Task: estimate the HSE06 result for monoclinic vanadium tetraphosphide [C2/c].
Answer: calculated energy gap 0.00 eV

Task: estimate the HSE06 result for a chemically disordered alloy of Ni0.75Mn0.25WO4 [P2/c].
Answer: calculated energy gap 3.02 eV